Compound; Symmetry; Theory; Remark; Result
Rb₂Sn₂SrTe₄; C2/m; MACE-MPA-0 (machine-learned potential); -; "cell volume (Z = 2) 724.3 Å³; volume per atom 40.24 Å³"
HfSe₄Ti; Cmmm; PBEsol; -; "cell volume V 283.9 Å³; number of formula units Z 2"
Ti3B2O; C2/m; r²SCAN+D3(BJ)-ATM; -; unit cell volume (24 atoms) 256.3 Å³
C₅NbTa₄; R-3m; SevenNet-0 (machine-learned potential); -; "unit cell volume (hexagonal axes) 339.1 Å³; number of formula units Z 3; volume per atom 11.30 Å³"
CdI₄Sn; C2/m; rev-vdW-DF2; -; "unit-cell volume 461.5 Å³; number of atoms in the cell 12"
Ru₃V; I4/mmm; r2SCAN; -; "unit-cell volume (Z = 2) 108.2 Å³; volume per atom 13.52 Å³"
Nb3Pd; Cmmm; TPSS; -; unit-cell volume (Z = 2) 136.1 Å³
Br₄MoRb; P2₁/c; r2SCAN; -; unit cell volume (Z = 4) 791.0 Å³
allochalcoselite (Cl₅Cu₆O₈PbSe₂); -; r²SCAN+U+rVV10; -; cell volume (Z = 4) 1487 Å³
KSc2AgSe4; P2/m; PBEsol; -; "unit cell volume 185.0 Å³; number of formula units Z 1; volume per atom 23.12 Å³"
Pb7ZnTi8O24; Pm-3m; HSE06; -; volume of the conventional unit cell (Z = 1) 476.8 Å³
YPt4Ag; F-43m; r2SCAN; -; "conventional cell volume 426.8 Å³; number of formula units Z 4"
RbS₅Tl; Cm; LDA; -; "conventional cell volume 346.0 Å³; number of formula units Z 2; volume per atom 24.71 Å³"
Ba₄MgSe₅; R-3m; r2SCAN; -; unit cell volume (hexagonal axes, 30 atoms) 993.2 Å³
C₁₈H₂₂As₂O₄; P-1; rVV10; -; "conventional cell volume 457.3 Å³; number of formula units Z 1"
Al₄Cr; I4/m; r2SCAN; -; unit cell volume (10 atoms) 150.4 Å³
ZnCoPuO6; P-31c; r²SCAN+U; -; "cell volume V 197.1 Å³; number of formula units Z 2"
Sb₂Se₃ (antimony selenide); P2₁/m; MACE-MPA-0 (machine-learned potential); doubtful: it relaxed to a cell whose proportions differ from the given one's by over 8%; "unit cell volume (Z = 2) 313.7 Å³; volume per atom 31.37 Å³"
Ru2Sn3Pb; Fmm2; PBEsol; -; volume of the conventional unit cell (24 atoms) 473.9 Å³
C₅Hf₃W₂; I-4m2; PET-MAD-S 1.6 (machine-learned potential); -; "unit cell volume (Z = 2) 290.0 Å³; volume per atom 14.50 Å³"
La2Rh; I4/mcm; PBE; -; unit-cell volume (12 atoms) 339.8 Å³
A15 V3Ga; Pm-3n; OFR2; -; "cell volume V 106.0 Å³; number of formula units Z 2"
Sb₁₆Si₉Zn₇; P-4; r2SCAN; -; unit cell volume (Z = 1) 886.4 Å³
CGe₅PbSi₄Sn; R3; PBEsol; -; "unit cell volume (hexagonal axes) 765.6 Å³; number of atoms in the cell 36"
AuOs₂Y₃; P4/mmm; HSE06; -; unit cell volume (Z = 1) 124.5 Å³
Al₄FeTc₃; Pmma; r2SCAN; -; cell volume (16 atoms) 222.7 Å³
Cs₂MgSe₄Sn; I-42m; r2SCAN; -; cell volume (Z = 2) 537.4 Å³
CsCl-type LaAg; Pm-3m; PET-OMat (a learned potential that was trained on PBE), at its own relaxed structure and not DFT's; -; volume of the conventional unit cell (2 atoms) 56.38 Å³
PtRb₂Sb₂; Cmcm; PBE; -; "volume of the conventional unit cell 749.0 Å³; number of formula units Z 4"
CoReSi; Cmcm; r2SCAN; -; "unit-cell volume 277.9 Å³; number of atoms in the cell 24"
MgRhSc; I4mm; HSE06; -; volume of the conventional unit cell (6 atoms) 110.2 Å³
Pb4As; I4/mmm; PBE; -; "cell volume V (10 atoms) 298.2 Å³; volume per atom 29.82 Å³"